crystal  space group  theory  result
monoclinic boroethane (B2H6)  #14  r2SCAN+rVV10  net magnetic moment 0.00 μB per formula unit
monoclinic VCl3·6H2O  #14  r2SCAN+U+rVV10  net moment per formula unit 2.00 μB